Computed values

Compound & Symmetry & Method & Atomic volume [Å3/atom] \\
\hline
tetragonal La$_{2}$NAs & P4/mmm & DFT-HSE06 & 24.4 \\
triclinic AgNiPS$_{4}$ & P$\bar{1}$ & r2SCAN+rVV10 & 19.9 \\
Lu3TaO7 & C2221 & DFT-r2SCAN & 12.8 \\
tetragonal Rh$_{5}$Cu$_{4}$ & I4/mmm & DFT-r2SCAN & 12.9 \\